{"formula": "Sr2LaAg2", "sg": "P4/mbm", "xc": "r²SCAN", "ΔHf [eV/atom]": -0.17}
{"formula": "black P", "sg": "Cmce", "case": "electrons", "xc": "r2SCAN + SOC", "remark": "The undoped crystal's own electrons and holes change the coefficient by 10 μV/K or more up to 10¹⁹ per cm³ at 300 K, up to 10¹⁹ at 600 K and up to 10²⁰ at 900 K, and the second set's often at heavier doping and lower temperature too. Those values hang on the gap, and on giving electrons and holes the same relaxation time. r2SCAN can close a real gap. HSE06 gives these bands a gap of 0.41 eV", "peak thermoelectric power factor per relaxation time at 300 K for a thermopower magnitude of 100 μV/K or more [×10¹⁰ W/(m K² s)]": 2.1, "peak thermoelectric power factor per relaxation time at 600 K for a thermopower magnitude of 100 μV/K or more [×10¹⁰ W/(m K² s)]": 38}
{"formula": "spinel FeSc2S4", "xc": "HSE", "calculated band gap Eg [eV]": 1.82}
{"formula": "TaRu5", "sg": "Cmmm", "xc": "r²SCAN", "principal EFG component Vzz at the Ta site [×10²¹ V/m²]": -5.06, "EFG asymmetry parameter η at the Ta site": 0.18, "absolute value of eQV_zz/h at the tantalum nucleus [MHz]": 388, "highest Ta NQR frequency [MHz]": 82.8}
{"formula": "Sr2TiO3F2", "sg": "#129", "case": "O vacancy defect, 4f position, fractional coordinates 0.75, 0.25, 0.29, optimal growth conditions for forming this defect", "xc": "r2SCAN with HSE06 band edges", "remark": "further charges may be stable", "formation energy for EF in the middle of the band gap [eV]": -0.97}
{"formula": "ZnMoF5", "sg": "#14", "xc": "r2SCAN+U", "elastic modulus c11 [GPa]": 23.2, "elastic modulus c12 [GPa]": 20.5, "elastic modulus c13 [GPa]": -4.9, "elastic modulus c22 [GPa]": 77.7, "elastic modulus c23 [GPa]": 7.3, "elastic modulus c33 [GPa]": 60.7}
{"formula": "Na3Ga3VO8", "sg": "#12", "xc": "r2SCAN+U shifted to the HSE06 gap", "static refractive index n(0)": 1.86, "ion-clamped dielectric constant": 3.45, "refractive index at 589 nm": 1.90, "long-wavelength refractive-index anisotropy": 0.174, "birefringence at 589 nm": 0.197, "Abbe number (νd)": 30}
{"formula": "BeZnSi2As4(102)", "sg": "#5", "xc": "the study of adsorption in HSE06+D4 (starting from r2SCAN's structures)", "energy of adsorption of CO from the D4-corrected HSE06 hybrid functional [eV]": -0.96}
{"formula": "CsCa2Nb3O10", "sg": "#14", "xc": "r²SCAN", "net magnetization [μB/atom]": 0.00}
{"formula": "Rb2Re3S6", "sg": "#15", "xc": "r²SCAN", "hole effective mass along the b axis [m_0]": 0.90, "mh* (∥ c) [m_0]": 1.4, "hole effective mass perpendicular to the bc plane [m_0]": 4.1}
{"formula": "MgCoIr2B", "sg": "#123", "xc": "PET-OMat-S (machine-learned potential)", "volume [A^3/atom]": 13.2}
{"formula": "Mn2GeBr6", "sg": "#12", "case": "2D slab, 1-layer slab", "xc": "r2SCAN+rVV10", "mean nearest-neighbour distance [angstrom]": 2.698, "thickness excluding van der Waals radii [angstrom]": 3.163, "lattice parameter a [angstrom]": 3.880, "lattice parameter b [angstrom]": 20.34}